{"compound": "monoclinic Ca2RhNbO6", "space_group": "P2_1/c, #14", "system": "Na_Ca defect", "method": "r2SCAN, against HSE06's band edges", "dopant acceptor level above the valence-band top [eV]": 0.40, "defect's deepest level, from the nearer band edge [eV]": 0.40}